Simulation summary

compound, symmetry, functional, result
monoclinic Ga6Te2Se3S, Cm, r2SCAN+D3(BJ), conventional cell volume 623.3 Å³; number of atoms in the cell 24
CsCl-type CsBr, Pm-3m, BLYP, volume of the unit cell 92.24 Å³; number of atoms in the cell 2
orthorhombic Nb2NiO6, Pbcn, r²SCAN, unit cell volume 400.0 Å³; number of atoms in the cell 36
tetragonal Ga4Au4UCa, P4mm, PBE, unit cell volume (Z = 1) 206.2 Å³
HT-CoLiO2, -, PBE, volume of the conventional unit cell (hexagonal axes) 99.63 Å³; number of atoms in the cell 12; volume per atom 8.302 Å³
tetragonal Cu2YSi2, I4/mmm, HISS, cell volume V (Z = 2) 156.2 Å³
HgZn3S4, Pm, PBEsol, cell volume 165.3 Å³; number of atoms in the cell 8
tetragonal Al2Ni5Cu, I4/mmm, r²SCAN, unit cell volume (16 atoms) 177.0 Å³; volume per atom 11.06 Å³
Cr2RuSb6, P21/c, r2SCAN+rVV10, unit cell volume 400.0 Å³; number of atoms in the cell 18
tetragonal Al6NiIrCu4, P4mm, r²SCAN, volume of the conventional unit cell 153.6 Å³; number of formula units Z 1
tetragonal Rh2Sr2GeSi, P4mm, r²SCAN, volume of the conventional unit cell 150.2 Å³; number of formula units Z 1
tetragonal AlGaP2, P-4m2, rSCAN, volume of the unit cell 164.2 Å³; number of formula units Z 2
CeEuV2O8, I-4m2, r²SCAN, volume of the conventional unit cell (Z = 2) 343.7 Å³
GaP, -, PBE, volume of the unit cell 169.8 Å³; number of atoms in the cell 8
Sc2Hf2Cu3Ag, I4mm, rev-vdW-DF2, volume of the conventional unit cell 282.2 Å³; number of atoms in the cell 16; volume per atom 17.64 Å³
orthorhombic GaIn2As3, Imm2, PET-OMat-S (machine-learned potential), unit cell volume 331.3 Å³; number of atoms in the cell 12